Rb2ThMo3O12 [C2/c, no. 15], (110) surface / DFT (r2SCAN) / specific surface energy: 0.23 J/m^2